Simulation summary

## CaCu(CO3)2 (P-1)
r²SCAN results
incompressibility: 83 GPa

## TiWN (P3m1, trigonal)
GGA-PBEsol results
incompressibility: 273 GPa